Calculations on free holes in CaZnPb [P6_3mc] with HSE06 + SOC yield a maximum S²σ/τ at 300 K of 0.88 ×10¹⁰ W/(m K² s), a maximum S²σ/τ at 600 K of 2.9 ×10¹⁰ W/(m K² s) and a maximum S²σ/τ at 900 K of 4.3 ×10¹⁰ W/(m K² s).

With HSE06 + SOC, we obtain for conduction electrons in ordered Sr0.5Ca1.5Ge [Pmc2_1] a maximum S²σ/τ at 600 K of 22 ×10¹⁰ W/(m K² s) and a maximum S²σ/τ at 900 K of 40 ×10¹⁰ W/(m K² s).